{"formula": "Ti₇Mn₈ZnH₂", "sg": "Cmmm", "xc": "r2SCAN", "volume of the unit cell [Å³]": 479.5, "number of formula units Z": 2}
{"formula": "beta-gallia", "xc": "GFN1-xTB (tight binding)", "conventional cell volume (Z = 4) [Å³]": 223.6, "volume per atom [Å³]": 11.18}
{"formula": "C₅H₆N₂O₄", "sg": "P1̄", "xc": "HSE06+D3", "unit-cell volume [Å³]": 322.2, "number of atoms in the cell": 34}
{"formula": "Tl2O3", "sg": "Ia-3", "xc": "r²SCAN0", "conventional cell volume [Å³]": 1146, "number of atoms in the cell": 80}
{"formula": "Sc₂SiO₅ (scandium monosilicate)", "sg": "C2/c", "xc": "r2SCAN", "volume of the conventional unit cell (Z = 12) [Å³]": 1158, "volume per atom [Å³]": 12.06}
{"formula": "HfZn₂", "sg": "P6/mmm", "xc": "r2SCAN", "volume of the conventional unit cell [Å³]": 49.49, "number of formula units Z": 1}
{"formula": "KHC₅O₄S₂", "sg": "P2₁/c", "xc": "r2SCAN", "cell volume V (52 atoms) [Å³]": 803.4, "volume per atom [Å³]": 15.45}
{"formula": "α-NaH₂N", "xc": "PET-OMAD-S (machine-learned potential)", "volume of the conventional unit cell (64 atoms) [Å³]": 728.6}
{"formula": "SrCuMnAs₂", "sg": "I4̄m2", "xc": "SevenNet-0 (machine-learned potential)", "cell volume V (10 atoms) [Å³]": 207.9}
{"formula": "CoAl₂", "sg": "I4/mmm", "xc": "MS-B86bl", "cell volume V (6 atoms) [Å³]": 76.64, "volume per atom [Å³]": 12.77}
{"formula": "Al5As4Sb", "sg": "Imm2", "xc": "LDA", "unit cell volume [Å³]": 472.6, "number of formula units Z": 2, "volume per atom [Å³]": 23.63}
{"formula": "Si6SnGe5", "sg": "P31m", "xc": "GFN1-xTB (tight binding)", "volume of the unit cell (12 atoms) [Å³]": 283.5}